At the DFT (PBEsol) level, L10 NiFe (P4/mmm) shows a conventional cell volume of 21.52 Å³ and a number of formula units Z of 1. At the r2SCAN meta-GGA level, orthorhombic ZnAg3Ba3 (Cmcm) shows a volume of the unit cell (Z = 4) of 892.1 Å³. At the PBE+D3 level, monoclinic AlIn7Sb7As (Pm) shows a cell volume of 547.6 Å³ and a number of formula units Z of 1. At the r2SCAN meta-GGA level, tetragonal RuRh3Ba8O16 (I4/mmm) shows a unit cell volume of 856.2 Å³, a number of formula units Z of 2 and a volume per atom of 15.29 Å³. According to DFT-LDA, tetragonal AgSr5 (P4/mmm) has a volume of the unit cell (Z = 1) of 234.1 Å³ and a volume per atom of 39.01 Å³. According to HSE06 hybrid DFT, monoclinic KSi2N3 (P2_1/c) has a unit cell volume of 142.0 Å³ and a number of formula units Z of 2. At the HSE06 hybrid DFT level, trigonal Cu2Mg2Sr3As4 (P-3m1) shows a unit cell volume of 259.8 Å³ and a number of atoms in the cell of 11. At the r2SCAN meta-GGA level, monoclinic Au8Cu2Pt (C2/m) shows a volume of the unit cell (22 atoms) of 358.2 Å³ and a volume per atom of 16.28 Å³. According to BLYP, cubic Bi4AuAg3Sr4 (P-43m) has a unit cell volume of 401.9 Å³ and a number of atoms in the cell of 12. At the r²SCANh level, rhombohedral Mo2WMgN6 (R3m) shows a unit cell volume (hexagonal axes) of 283.5 Å³, a number of atoms in the cell of 30 and a volume per atom of 9.450 Å³. According to DFT (PBEsol), tetragonal iron hemiboride (Fe2B) (I4/mcm) has a cell volume (Z = 4) of 103.2 Å³ and a volume per atom of 8.604 Å³. According to r²SCAN+D3(BJ), trigonal WTiN2 (P3m1) has a cell volume V (Z = 2) of 94.11 Å³ and a volume per atom of 11.76 Å³. At the r2SCAN meta-GGA level, stannite-type GaZn2CuS4 shows a volume of the unit cell of 305.1 Å³ and a number of atoms in the cell of 16. According to PET-OMat-S (machine-learned potential), cubic BiRhZr (F-43m) has a unit cell volume (Z = 4) of 267.7 Å³. According to r2SCAN meta-GGA, tetragonal TaSnNF4 (P4) has a unit cell volume of 113.1 Å³, a number of formula units Z of 1 and a volume per atom of 16.16 Å³. At the r2SCAN meta-GGA level, Co3Ni3Ir (P63/m) shows a volume of the unit cell (14 atoms) of 158.2 Å³.